Simulation summary

With r2SCAN-L, we obtain for VFe [P4/nmm] (remark: doubtful; other calculations of this phase find no net moment) a total magnetic moment per formula unit of 1.43 μB.